| Formula | Space group | Case | Theory | Remark | Calculated E_g of the input bands [eV] |
|---|---|---|---|---|---|
| Sn₃AgPt₂Th₂Tm | P3m1, trigonal | temperature: 300, carriers: holes, doping: 19 | r²SCAN's bands with HSE06's correction to the gap (without spin-orbit coupling) | 4f levels left out | 0.54 |